compound  space group  theory  result
AgAuO4Pd2  P2/m  r2SCAN meta-GGA  shortest Au–O bond length 2.02 Å; shortest Pd–O bond length 2.02 Å; shortest Ag–O bond length 2.25 Å
YMnTeO6  C2/c  r²SCAN+U  shortest Te–O bond length 1.89 Å; shortest Mn–O bond length 1.94 Å; shortest Y–O bond length 2.26 Å
SnGe2Te2Se  Cmc21  r²SCAN+rVV10  shortest Ge–Se bond length 2.52 Å; shortest Ge–Te bond length 2.73 Å; shortest Sn–Se bond length 2.85 Å
In2Se  I4_1/amd  r²SCAN+rVV10  shortest In–Se bond length 2.89 Å
PtRhSn2Sr  P4/nmm  r2SCAN meta-GGA  shortest Rh–Sn bond length 2.63 Å; shortest Pt–Sn bond length 2.69 Å; shortest Sr–Pt bond length 3.47 Å
MoRhTa2  P4/mmm  r2SCAN meta-GGA  shortest Ta–Mo bond length 2.75 Å; shortest Ta–Rh bond length 2.78 Å
BaCr2S4  Pmmn  r2SCAN meta-GGA  shortest Cr–S bond length 2.39 Å; shortest Ba–S bond length 3.02 Å
Au5MgSc4  P4/mmm  r2SCAN meta-GGA  shortest Sc–Au bond length 2.88 Å; shortest Mg–Au bond length 2.91 Å
La3Pb3PdPt2  P-62m  r2SCAN meta-GGA  shortest Pd–Pb bond length 2.88 Å; shortest Pt–Pb bond length 3.00 Å; shortest La–Pt bond length 3.17 Å
AsTi3  P4_2/n  r2SCAN meta-GGA  shortest Ti–As bond length 2.55 Å
Ba2Pd3Sb4Zn  P-4m2  r²SCAN+rVV10  shortest Pd–Sb bond length 2.70 Å; shortest Zn–Sb bond length 2.76 Å; shortest Ba–Sb bond length 3.58 Å
CrNbTe4  P2/m  r²SCAN+rVV10  shortest Cr–Te bond length 2.72 Å; shortest Nb–Te bond length 2.77 Å
Sc2Si4V3  P2_1/c  r2SCAN meta-GGA  shortest Si–Si bond length 2.39 Å; shortest V–Si bond length 2.41 Å; shortest Sc–Si bond length 2.67 Å
Al4Au4Sr  I4/m  r2SCAN meta-GGA  shortest Au–Al bond length 2.56 Å; shortest Sr–Au bond length 3.33 Å
GeHfRh2  I4/mmm  r2SCAN meta-GGA  shortest Rh–Ge bond length 2.75 Å; shortest Rh–Hf bond length 2.75 Å
alpha-V4As3  Cmcm  r2SCAN meta-GGA  shortest V–As bond length 2.47 Å